DFT results

formula & space group & case & method & remark & result \\
\hline
Ba4Ta2O9 & P63/m & W on Ta's site & r2SCAN with HSE06 band edges & further charges may be stable & number of unpaired electrons in the +1 charge state 0.00; number of unpaired electrons in the 0 charge state 1; number of unpaired electrons in the -1 charge state 0.00 \\
Ca2ZrTiGe2O10 & P-1 & holes & r2SCAN + spin-orbit coupling & - & maximum power factor per unit relaxation time (PF/τ) at room temperature 11 ×10¹⁰ W/(m K² s); maximum power factor per unit relaxation time (PF/τ) at 600 K 24 ×10¹⁰ W/(m K² s); maximum power factor per unit relaxation time (PF/τ) at 900 K 29 ×10¹⁰ W/(m K² s) \\
TaS$_{3}$ & P2$_{1}$/m, No. 11 & - & r2SCAN+rVV10 & - & DOS at the Fermi level 0.23 per eV per atom \\
MoNbPaO$_{6}$ & P$\bar{3}$1c, No. 163 & - & HSE06 hybrid DFT & - & computed electronic band gap 1.12 eV \\
GdNaSe$_{2}$ & R$\bar{3}$m, No. 166 & (11$\bar{2}$0) slab, 8.3 Å slab & MACE-MPA-0 (machine-learned potential) & - & surface energy per unit area 0.69 J/m^2 \\
InLaGe$_{2}$ & P4$_{2}$mc, No. 105 & - & r2SCAN meta-GGA & - & G-modulus 24.7 GPa; Young's modulus 65.1 GPa; Poisson's ratio 0.32; density ρ 6.77 g cm⁻³; bulk modulus B 59.0 GPa; universal anisotropy index (5G_V/G$_{R}$ + K$_{V}$/K$_{R}$ − 6) 0.50 \\
PtCaTeO$_{6}$ & P312, No. 149 & calculated at 300 K & r2SCAN meta-GGA & - & frequency at which the normalised accumulated lattice thermal conductivity for 100 nm crystallites reaches 50% 104 1/cm; frequency at which the normalised accumulated lattice thermal conductivity for 100 nm crystallites reaches 90% 203 1/cm \\
InMg$_{3}$Ni$_{2}$Rh$_{2}$ & Fmmm, No. 69 & - & DFT (PBEsol) & without LO-TO splitting & highest Γ-point phonon frequency 344 1/cm \\
Ag$_{2}$NO$_{3}$Cl & Pnma, No. 62 & - & HSE06 hybrid DFT & - & computed direct band gap 3.60 eV \\
SiGeO4 & Cc & +1.6% biaxial strain in the (001) plane & HSE06+BSE & - & binding energy E$_{b}$ of the lowest-energy direct exciton 1.407 eV; BSE refractive index at 589 nm 1.607 \\
GaN & - & - & r2SCAN meta-GGA & - & net magnetization 0.00 μ_B/atom \\
C11H11N5O5 & P-1 & - & r2SCAN+rVV10 shifted to the HSE06 gap & - & RI (long-wavelength limit) 1.83; electronic contribution to the dielectric constant 3.34; refractive index at a wavelength of 589 nm 1.91; birefringence in the long-wavelength limit 0.488; optical birefringence at 589 nm 0.545; direct absorption onset at α = 1 μm⁻¹ 2.29 eV \\
ordered Rb$_{2}$Sn$_{0.5}$Ge$_{0.5}$Se$_{3}$ & P1, No. 1 & - & r2SCAN+rVV10 & - & energy above the convex hull 2 meV atom⁻¹; cohesive energy of the solid 3.30 eV/atom; density ρ 4.03 g cm⁻³; SOC-corrected formation energy -1.041 eV/atom \\
BaSiS$_{3}$ & C2/c, No. 15 & calculated at 300 K & r2SCAN+rVV10 & - & a-axis lattice thermal conductivity of a single 100 nm grain 0.62 W m⁻¹ K⁻¹; lattice thermal conductivity along the b axis within a single 100 nm grain 0.62 W m⁻¹ K⁻¹; κ$_{L}$ ∥ c (within one 100 nm grain) 0.95 W m⁻¹ K⁻¹ \\
AlFeNi$_{2}$ & I4/mmm, No. 139 & - & r2SCAN + spin-orbit coupling & - & spin-only saturation magnetization μ₀M_s 1.00 T \\
TiAu2 & I4/mmm & -1.2% biaxial strain in the (100) plane & mBEEF & - & net magnetization 0.16 μ_B/atom \\